First-principles data

orthorhombic BiCa$_2$Pd$_2$ [Immm, orthorhombic] by Meep, on r2SCAN => wire-grid polarizer extinction ratio at 248 nm 21.4 dB, WGP transmittance at 248 nm 44 %